Crystal & Space group & Method & Result \\
\hline
Sn3Ge5 & Pmm2 & OFR2 & unit cell volume (8 atoms) 213.2 Å³ \\
ZnCl2 & P42/nmc & r2SCAN+D4 & unit-cell volume 144.1 Å³; number of atoms in the cell 6; volume per atom 24.02 Å³ \\
phenacite-type germanium nitride & - & RPBE & unit cell volume 181.9 Å³; number of formula units Z 2 \\
Ga4Al3NSb6 & R3m & DFT (PBEsol) & unit cell volume (hexagonal axes, Z = 3) 1096 Å³ \\
CsAg2Cl2I & No. 11 & PET-MAD-S 1.6 (machine-learned potential) & unit cell volume 402.7 Å³; number of formula units Z 2; volume per atom 33.56 Å³ \\
BiScO4 & I41md & r2SCAN+rVV10 & cell volume V 308.9 Å³; number of formula units Z 4 \\
WNi7 & No. 139 & PET-OMat-S (machine-learned potential) & volume of the conventional unit cell 181.8 Å³; number of atoms in the cell 16 \\
MgPtAu4 & No. 8 & r2SCAN meta-GGA & unit cell volume 202.4 Å³; number of atoms in the cell 12; volume per atom 16.87 Å³ \\